Computed values

Dy₃PbC (Pm3̄m); r²SCAN; G: 64.4 GPa; Young modulus: 154 GPa; Poisson coefficient: 0.20; crystal density: 10 g/cm3; inverse volume compressibility: 85.5 GPa; universal anisotropy: 0.09
YMgCo₂Ge₂ (P3̄m1); r²SCAN; G: 65.6 GPa; Young modulus: 163 GPa; Poisson coefficient: 0.24; crystal density: 6.42 g/cm3; inverse volume compressibility: 103 GPa; universal anisotropy: 1.0
Co8As (I4/mmm); r²SCAN; G: 71 GPa; Young modulus: 186 GPa
NbO(AsO4) (Pna21); r²SCAN; G: 40 GPa; Young modulus: 97 GPa